Formula & Space group & System & Method & Remark & Energy difference E − E(FM start) [meV per Fe atom] \\
\hline
iron(III) selenide & R$\bar{3}$ & without spin polarization & OFR2 & doubtful: it includes the strain energy of another functional's geometry & 14.85 \\